[r2SCAN meta-GGA] MgPd₇Te₂ [I4/mmm]: electronic density of states N(EF) with SO coupling = 0.46 per eV per atom
[r²SCAN+rVV10] Ba₃Ca₂Sb₄ [C2/m]: electronic density of states N(EF) with SO coupling = 0.08 per eV per atom
[r2SCAN meta-GGA] Sc₆NiPt₅ [Cmmm]: electronic density of states N(EF) with SO coupling = 0.55 per eV per atom, binding energy per atom relative to free atoms (SOC included) = 5.68 eV per atom
[r2SCAN meta-GGA] Ta₂Au [Fmmm]: electronic density of states N(EF) with SO coupling = 0.58 per eV per atom
[r2SCAN meta-GGA] Ta₃V₃C [Fd-3m]: electronic density of states N(EF) with SO coupling = 0.81 per eV per atom, binding energy per atom relative to free atoms (SOC included) = 6.64 eV per atom
[r2SCAN meta-GGA] CuAs₂Te [C2/m]: electronic density of states N(EF) with SO coupling = 0.36 per eV per atom
[r2SCAN meta-GGA] MnAuZn₂ [Fm-3m]: electronic density of states N(EF) with SO coupling = 0.27 per eV per atom
[r2SCAN meta-GGA] Zr₆Ti₄Al₃Sb₃ [P-62m]: electronic density of states N(EF) with SO coupling = 0.53 per eV per atom
[r2SCAN meta-GGA] LuNiSn₄ [Cmmm]: electronic density of states N(EF) with SO coupling = 0.37 per eV per atom
[r2SCAN meta-GGA] HfCu₄Zn [F-43m]: electronic density of states N(EF) with SO coupling = 0.15 per eV per atom, binding energy per atom relative to free atoms (SOC included) = 4.01 eV per atom
[r2SCAN meta-GGA] Rh2IrSe6 [C2/m]: electronic density of states N(EF) with SO coupling = 0.21 per eV per atom
[r²SCAN+rVV10] LaGaBi₂ [P6/mmm]: electronic density of states N(EF) with SO coupling = 0.28 per eV per atom
[r2SCAN meta-GGA] Y₆Mg₂₃Te [Fm-3m]: electronic density of states N(EF) with SO coupling = 0.60 per eV per atom
[r2SCAN meta-GGA] MgAg₂Au₈ [C2/m]: electronic density of states N(EF) with SO coupling = 0.26 per eV per atom
[r²SCAN+rVV10] TaS₂ [R-3m]: electronic density of states N(EF) with SO coupling = 0.51 per eV per atom, binding energy per atom relative to free atoms (SOC included) = 5.84 eV per atom [lab value: TaS2 (phase not stated): cohesive energy = 5.87 eV per atom]
[r2SCAN meta-GGA] Hf₅FeCo₄ [P4/mmm]: electronic density of states N(EF) with SO coupling = 0.41 per eV per atom, binding energy per atom relative to free atoms (SOC included) = 5.69 eV per atom